Within r2SCAN with HSE06 band edges, Ge substituting for As in rhodium diarsenide (RhAs2) (P21/c, No. 14) (site 4e at 0.16 0.13 0.82, in the growth that favours it most) is found to have a formation energy in the 0 charge state with the Fermi level at the valence band maximum of 0.50 eV and a formation energy in the -1 charge state with the Fermi level at the valence band maximum of 0.50 eV. K2BrCl (P-6m2, No. 187) was studied in r2SCAN+D4, where its average volume per atom equals 41.4 Å^3/atom. Within r2SCAN, the Sr-Pt-Ag compound Sr5PtAg2 (C2/c, No. 15) is found to have a density of states at the Fermi energy including spin-orbit interaction of 0.56 per eV per atom. Within r2SCAN, orthorhombic LaScO3 (Pnma) is found to have a main component Vzz of the EFG tensor at La of -12.8 ×10²¹ V/m², a ηQ(La) of 0.01, a modulus of the lanthanum nuclear quadrupole coupling e²Qq/h of 63.6 MHz, a highest ν_NQR(La) of 13.6 MHz, a main component Vzz of the EFG tensor at Sc of -0.69 ×10²¹ V/m² and a ηQ(Sc) of 0.86. Within r2SCAN+rVV10, the cubic ScPt3 (100)/cubic CdS (100) interface, coincidence cell 2 (remark: this method failed a lab check: work of separation) is found to have an interface separation energy of 2.55 J/m^2. hexagonal Bi2Ge2Te5 (P-3m1) was studied in r2SCAN+D4, where its shear modulus equals 23 GPa and its modulus of elasticity in tension equals 55 GPa. yttrium zinc selenide (Y2ZnSe4) (Fd-3m, No. 227) (at 600 K) was studied in r2SCAN+rVV10, where its lattice component of thermal conductivity (κl) equals 2.1 W/(m K), its lattice thermal conductivity κ_pure of isotopically pure material equals 2.1 W/(m K), its phonon thermal conductivity κph in grains of size 100 nm equals 1.4 W/(m K), its lattice thermal diffusivity (D_lat) equals 1.3 mm²/s, its heat capacity at constant volume (Cv) equals 1.54 MJ/(m³ K) and its heat-capacity-weighted phonon–phonon linewidth in per cent of frequency equals 3.7. Within r2SCAN, iron monoboride (FeB) (Pccn, No. 56) is found to have a crystallographic density Dx of 6.66 g/cc, an energy relative to competing phases of 146 meV per atom, an energy of cohesion of 5.55 eV atom⁻¹ and a total density of states (TDOS) at EF of 0.35 per eV per atom. When FeB (Pnma) is measured, the density is 6.75 g/cm³. Within r2SCAN+rVV10, C14H18F6N2O2 (P-1, No. 2) is found to have a computed Eg^dir of 4.62 eV. barium copper sulfide (BaCu3S3) (R-3, No. 148) was studied in r2SCAN, where its Re(ε) at 633 nm equals 5.6 and its imaginary dielectric function ε2(633 nm) equals 0.90. Within HSE06, chalcopyrite MgGeSb2 is found to have an E_f of -0.13 eV atom⁻¹. tantalum rhodium antimonide (TaRh6Sb) (Cmmm, No. 65) was studied in r2SCAN, where its magnetic moment per atom equals 0.00 μB per atom. Within r2SCAN, the (111) surface of Fe2CoGe (F-43m) is found to have a surface energy per unit area of 2.04 J/m^2. W on AlGaSb2 (001) was studied in r2SCAN, where its interfacial energy per unit area (γ_int) equals 1.74 J/m^2. Within r2SCAN, AcH2 (Fm-3m) is found to have an unscreened Drude plasma energy of 4.07 eV, a lowest plasmon energy of 1.44 eV, an interband threshold energy Eib of 1.94 eV, a width of the transparent window on the high-energy side of the plasmon of 0.51 eV, a solar absorptance of an opaque sample of 54 % and a visible light transmittance of a 10 nm film of 38 %. Within r2SCAN, Ba2Ti6O11N2 (C2/m, No. 12) is found to have a me* along b of 1.6 m_e and a me* at 20° from [101] of 23 m_e. Sr3Fe2(SeO3)6 (R-3c, No. 167) was studied in r2SCAN+U shifted to the HSE06 gap, where its photon energy at which the direct absorption coefficient reaches 1 μm⁻¹ equals 3.51 eV, its computed E_onset − Eg equals 0.01 eV, its photon energy at which the direct absorption coefficient reaches 10 μm⁻¹ equals 3.69 eV, its coefficient of direct absorption for 589 nm light equals 0.00 per μm and its photovoltaic efficiency limit of a 0.5 μm film from direct optical transitions equals 1.2 %. the La-Y-Ni-Rh compound LaYNiRh (Amm2, No. 38) was studied in r2SCAN, where its Re(ε) at 633 nm equals -1.8 and its imaginary dielectric function ε2(633 nm) equals 24. Within r2SCAN+U, calcium chromium fluoride (CaCrF5) (P21/c, No. 14) is found to have a computed Eg^dir of 3.01 eV. RbHSe (P21/m) was studied in PBEsol, where its εs equals 6.3. calcium manganese copper phosphide (Ca3Mn2Cu2P4) (P-3m1, No. 164) was studied in r2SCAN, where its average volume per atom equals 18.8 Å^3/atom. rubidium neptunium vanadium oxide (RbNpV2O8) (C2/m, No. 12) was studied in r2SCAN shifted to the HSE06 gap, where its long-wavelength limit of the optical refractive index n∞ equals 1.86, its optical permittivity ε_opt equals 3.48, its refractive index at a wavelength of 589 nm equals 1.92, its zero-frequency electronic birefringence Δn(0) equals 0.033, its birefringence (λ = 589 nm) equals 0.026 and its Abbe number Vd equals 20. Cu2B2SeS3 (C2) was studied in r2SCAN (remark: signs depend on the cell's orientation), where its piezoelectric coefficient d14 equals 2.2 pC/N, its piezoelectric coefficient d16 equals -0.7 pC/N, its piezoelectric coefficient d21 equals 0.1 pC/N, its piezoelectric coefficient d22 equals 0.0 pC/N, its piezoelectric coefficient d23 equals -0.3 pC/N and its piezoelectric coefficient d25 equals 1.2 pC/N. C2H4N2S2 (P21/c, No. 14) was studied in r2SCAN+D3(BJ), where its average volume per atom equals 12.1 Å^3/atom.